Calculated properties

compound & space group & theory & remark & SrO–CaO mixing energy (Fm-3m endmembers as reference) [meV/atom] \\
\hline
ordered Sr0.25Ca0.75O & Pm-3m & DFT (PBE) & doubtful: it includes the strain energy of another functional's geometry & 39.65 \\
ordered Sr0.75Ca0.25O & Pm-3m & rigid-ion Morse (force field) & - & 39.70 \\